Computed values

We ran r²SCAN with HSE06 band edges on P on In's site in chalcopyrite InGaP2 (space group I-42d) and found that its emission width at 300 K (hole capture at charge 0) is 0.29 eV.

We ran r²SCAN+rVV10 with HSE06 band edges on a Te_Cd center in Cd3Te2Se (space group Cc) (site 4a at 0.0 0.24 0.52) and found that its emission width at 300 K (electron capture at charge +1) is 0.32 eV.